DFT results

Crystal & Symmetry & Case & Theory & Sn isomer shift δ (vs. CaSnO$_3$ or SnO$_2$) [mm/s] & Quadrupole splitting ΔE$_Q$ of Sn [mm/s] & Sn-site V$_{zz}$ [×10²¹ V/m²] & Asymmetry parameter of the electric field gradient at Sn \\
\hline
Cl$_8$Co$_2$SnTl & R-3 & 119Sn Mössbauer spectrum & r²SCAN+rVV10 & 2.74 & 0.06 & -0.77 & 0.00 \\
CrF$_{11}$Sn$_2$ & Iba2 & 119Sn Mössbauer spectrum & DFT (r2SCAN) & -0.36 & 1.23 & -14.5 & 0.36 \\
Rb$_2$S$_5$SnTe & Cmc2$_1$ & 119Sn Mössbauer spectrum & r²SCAN+rVV10 & 1.35 & 1.11 & -13.4 & 0.12 \\